| compound | symmetry | theory | result |
|---|---|---|---|
| Ni₂Pr₂Ca | R-3m | r²SCAN | cell volume V (hexagonal axes) 435.0 Å³; number of atoms in the cell 15; volume per atom 29.00 Å³ |
| cubic ZrCoF₆ | - | r²SCAN | cell volume V 525.4 Å³; number of formula units Z 4 |
| Re₂Ta₂STe₇ | P3m1 | rVV10 | cell volume V 317.0 Å³; number of formula units Z 1; volume per atom 26.41 Å³ |
| ScRu3Fe3P4 | P-6m2 | GGA-PBE | cell volume V (Z = 1) 141.0 Å³; volume per atom 12.82 Å³ |
| Nb5Ga3 | I4/mcm | revTPSS | cell volume V 529.3 Å³; number of atoms in the cell 32 |
| RuNiBaGe₂ | I-4m2 | r²SCAN | cell volume V (10 atoms) 208.2 Å³; volume per atom 20.82 Å³ |
| La3In | Fm-3m | GGA-PBE | cell volume V (Z = 4) 526.1 Å³ |
| Al4PAsBiSb | Pm | GGA-PBEsol | cell volume V 413.8 Å³; number of atoms in the cell 16; volume per atom 25.86 Å³ |
| calcite LuBO₃ | R-3c | GGA-PBEsol | cell volume V (hexagonal axes, 30 atoms) 337.2 Å³ |
| Fe₁₇O₁₈ | P-1 | r2SCAN+U+rVV10 | cell volume V (35 atoms) 358.8 Å³ |
| AgV₅Nb₃ | Imm2 | r²SCAN | cell volume V (18 atoms) 277.6 Å³ |
| BaAl2Se4 | P4/nbm | HSEsol | cell volume V 392.0 Å³; number of formula units Z 2 |
| Al₂InN₃ | Cm | GGA-PBEsol | cell volume V 288.9 Å³; number of atoms in the cell 24 |
| GaBNP | Pmn21 | WC | cell volume V 94.35 Å³; number of formula units Z 2 |
| Au₂MgSiSe₄ | I-42m | CAM-B3LYP | cell volume V (16 atoms) 401.1 Å³ |
| PbLi | P-6m2 | PET-MAD-S 1.6 (machine-learned potential) | cell volume V (Z = 1) 46.58 Å³ |
| FeSr₃O₄F | I4/mcm | r2SCAN+U | cell volume V (Z = 4) 526.0 Å³; volume per atom 14.61 Å³ |
| Cr₂CuAgO₄ | C2/m | SevenNet-l3i5+D3(BJ) (machine-learned potential) | cell volume V 187.5 Å³; number of formula units Z 2 |
| HfZrZnN | Cmcm | r²SCAN | cell volume V (Z = 4) 244.8 Å³; volume per atom 15.30 Å³ |
| NbSiC₂ | R3m | r2SCAN-L | cell volume V (hexagonal axes) 147.8 Å³; number of formula units Z 3 |
| fluorite-type SiO₂ | - | revPBE | cell volume V (12 atoms) 98.54 Å³ |
| In₄BP₅ | Cm | r²SCAN | cell volume V 447.5 Å³; number of formula units Z 2 |
| Zr₃Hf₃CN₅ | P2/m | GGA-PBE | cell volume V 145.8 Å³; number of formula units Z 1 |
| Hf3CuAu2In3 | I-4m2 | r²SCAN | cell volume V (18 atoms) 383.8 Å³ |
| B3PAsSb | P3m1 | PET-OMAD-S (machine-learned potential) | cell volume V 85.58 Å³; number of formula units Z 1 |
| Sr5Fe6O18 | P-6m2 | r²SCAN | cell volume V 341.9 Å³; number of formula units Z 1 |
| Pu₂O₂S | P-3m1 | GGA-PBEsol | cell volume V 82.32 Å³; number of formula units Z 1 |
| RhIr₅Ta₂ | Amm2 | PET-OMat-S (machine-learned potential) | cell volume V (16 atoms) 240.8 Å³ |
| BiSnNb₆ | Pm-3 | r²SCAN | cell volume V 151.5 Å³; number of atoms in the cell 8 |
| ordered PbZr₀.₅Hf₀.₅O₃ | P4/mmm | GGA-PBE | cell volume V 145.0 Å³; number of atoms in the cell 10; volume per atom 14.50 Å³ |
| Al₂GaAs₃ | Imm2 | GFN1-xTB (tight binding) | cell volume V (Z = 2) 269.3 Å³; volume per atom 22.44 Å³ |
| TiZr2NbN4 | P-6m2 | r²SCAN | cell volume V (Z = 1) 88.33 Å³; volume per atom 11.04 Å³ |